DFT results

[r2SCAN and r2SCAN+rVV10] Mg2Cd2Te3Se (space group C2) (remark: signs depend on the cell's orientation): electronic part of the linear electro-optic coefficient r61 = 2.29 pm/V, electronic part of the linear electro-optic coefficient r32 = -2.35 pm/V, electronic part of the linear electro-optic coefficient r43 = -2.35 pm/V, electronic part of the linear electro-optic coefficient r12 = 2.29 pm/V, electronic part of the linear electro-optic coefficient r41 = -1.56 pm/V, electronic part of the linear electro-optic coefficient r52 = -1.56 pm/V
[HSE06 hybrid DFT] NbSeCl3 (space group P2/c), H_i: E(0/+) - E_VBM = 0.75 eV, E_CBM - E(0/+) = 1.06 eV, E(-/0) - E_VBM = 1.58 eV, E_CBM - E(-/0) = 0.23 eV
[DFT-LDA] Y2HgAl (space group P4/mmm): density of states N(E) averaged over approximately E_F ± 0.2 eV = 0.618 states/eV per atom, average Fermi velocity = 3.353 10⁵ m/s
[HSE06+BSE] Ca2CrMoO8 (space group I-4m2): ground-state direct-exciton binding energy = 2.763 eV
[r2SCAN+rVV10] Ho4Sb3 (space group I-43d): bulk modulus B_0 = 76 GPa
[r2SCAN meta-GGA] cubic perovskite SrNbO3 (space group Pm-3m), neutral V_Sr, Sr-rich limit: defect formation energy (no ionic relaxation) = 2.74 eV, net moment change = 0.0 μB
[r2SCAN meta-GGA] Nb3Pt4Ga2 (space group C2/m): stiffness coefficient c44 = 72.8 GPa, stiffness coefficient c55 = 110 GPa, stiffness coefficient c66 = 86.0 GPa, stiffness coefficient c15 = -26.2 GPa, stiffness coefficient c25 = -14.2 GPa, stiffness coefficient c35 = 18.6 GPa
[PBE0] InGaZnO4 (space group P2/m), (Sn_Ga + V_O) complex, ordered arrangement of the alloy atoms: E(+/3+) - E_VBM = 1.49 eV
[HSE06 hybrid DFT] KGaTe2 (space group I213): enthalpy of formation = -0.63 eV/atom
[r2SCAN meta-GGA] Ga2AlN3 (space group P3m1), uniaxial strain ∥ [0001]: +3%, transverse dimensions constant: average nearest-neighbour interatomic distance = 1.938 Å, minimum distance from Ga to its nearest neighbors = 1.953 Å, maximum distance from Ga to its first-shell neighbors = 2.005 Å
[r2SCAN meta-GGA] Cs2Pt (space group P6_3/mmc): wavenumber ν̃ of the most intense IR line = 44 cm-1, IR intensity of the most intense mode = 99.4 km/mol, IR intensity summed over all modes = 155 km/mol, highest polar LO phonon frequency = 86 cm-1
[r2SCAN meta-GGA] Y4NiZn (space group F-43m): enthalpy of formation = -0.25 eV/atom